{"compound": "monoclinic Ir3Nb4Pt", "space_group": "P2/m, no. 10", "method": "DFT-r2SCAN", "rigidity modulus [GPa]": 111, "E-modulus [GPa]": 292, "Poisson's ratio ν": 0.32, "theoretical density [g cm⁻³]": 14.9, "incompressibility K [GPa]": 265, "AU": 1.1}